Calculated properties

## Ni3Pt13 in Amm2
DFT (r2SCAN) results
total magnetic moment: 6.86 μB/formula unit

## BaIr2In3 in Cmcm
r²SCAN+rVV10 results
total magnetic moment per formula unit: 0.00 μB

## Ag4 As2 Sr1 in R-3m
DFT (r2SCAN) results
net moment: 0.00 μB per formula unit

## AuZr5N3 in P4/mmm
DFT (r2SCAN) results
total spin moment: 0.00 μB per formula unit

## Cs2 Hg3 S4 in Ibam
r²SCAN+rVV10 results
net moment: 0.00 μB/formula unit

## FeCo2Ni in P3m1
DFT (LDA) results
remark: another spin order may be lower
magnetic moment per formula unit: 6.20 μB

## Fe2 O6 Tc1 Zn1 in R-3
DFT (r2SCAN) results
net moment: 0.00 μB/formula unit

## Co2 Ge1 Nb1 in Fm-3m
SCAN results
net magnetic moment per formula unit: 2.97 μB

## Be1 Li6 N2 O1 in R-3m
hybrid DFT (HSE06) results
total spin moment per formula unit: 0.00 μB

## Ba3 Mn4 O12 Sr1 in P-3m1
hybrid DFT (HSE06) results
remark: not the ground state
total spin moment per formula unit: 12.0 μB

## Co1 Ga1 Sb2 in Cmcm
r²SCAN+rVV10 results
remark: the magnetic order is undecided
magnetic moment per formula unit: 0.8 μB

## Al2 Te4 Zn1 in P21/m
r²SCAN+rVV10 results
magnetic moment: 0.00 μB/formula unit

## Ge1 Mo2 N1 in P-6m2
DFT (r2SCAN) results
net moment per formula unit: 0.00 μB

## Mo1 Se4 Tl2 in P31m
DFT (r2SCAN) results
magnetic moment per formula unit: 0.00 μB

## Ba1 Pt4 Y1 in F-43m
DFT (r2SCAN) results
net moment: 0.00 μB/formula unit

## As1 F9 S2 in P21
r²SCAN+D4 results
total spin moment per formula unit: 0.00 μB

## Ca2 Fe1 Mo3 O12 in C2/c
r²SCAN+U results
net magnetic moment per formula unit: 0.00 μB

## Ca1 Cu4 P3 in P4/mmm
DFT (r2SCAN) results
magnetic moment: 0.00 μB per formula unit

## Mg30 Mn1 O32 V1 in P4/mmm
r²SCAN+U results
net moment per formula unit: 2.00 μB

## Co1 Ge1 Mg1 O4 in Imma
DFT (r2SCAN) results
magnetic moment per formula unit: 0.00 μB

## Dy3Cd5 in Cmmm
DFT (r2SCAN) results
remark: 4f moments left out
net magnetic moment: 0.00 μB per formula unit

## Cl3 Ge1 H1 in P63
rev-vdW-DF2 results
net magnetic moment: 0.00 μB/formula unit

## H7 K2 Ni1 in R-3m
DFT (PBE) results
magnetic moment per formula unit: 0.00 μB

## KBr in Pm-3m
r²SCAN+rVV10 results
total spin moment per formula unit: 0.00 μB

## Co4 Ni1 Pt2 Rh1 in P4/mmm
DFT (PBEsol) results
remark: another spin order may be lower
total spin moment: 9.22 μB per formula unit

## Fe13Pt3 in P4/mmm
AM05 results
remark: another spin order may be lower
total magnetic moment: 36.13 μB/formula unit

## Mn1 O3 Zr1 in R3c
PBE+U results
total magnetic moment per formula unit: 0.00 μB

## Fe5 Ru1 in Cmmm
DFT (PBEsol) results
remark: another spin order may be lower
magnetic moment: 11.91 μB per formula unit

## Ba3 O5 Sc2 Te1 in P4/mmm
hybrid DFT (HSE06) results
net moment per formula unit: 0.00 μB

## Ga1 O3 Sc1 in P63cm
DFT (r2SCAN) results
net magnetic moment: 0.00 μB per formula unit

## Ni4 Zn1 in I4/m
DFT (r2SCAN) results
magnetic moment: 2.14 μB per formula unit

## Re2 S2 Se1 Te1 in P3m1
DFT (PBE) results
total spin moment per formula unit: 0.28 μB